At the r2SCAN meta-GGA level, Mg8ZnN6 in P63/mcm shows a strongest Raman line of 605 cm-1, a strongest Raman line percent of area of 19, a strongest Raman line efficiency of 71 ×10⁻⁹ per cm per sr, a total Raman efficiency of 370 ×10⁻⁹ per cm per sr and a mean electronic permittivity of 5.18.
According to r2SCAN meta-GGA, brannerite-type ZnV2O6 in C2/m has a strongest Raman line of 950 cm-1, a strongest Raman line percent of area of 31, a strongest Raman line efficiency of 1800 ×10⁻⁹ per cm per sr, a total Raman efficiency of 5700 ×10⁻⁹ per cm per sr and a mean electronic permittivity of 5.31.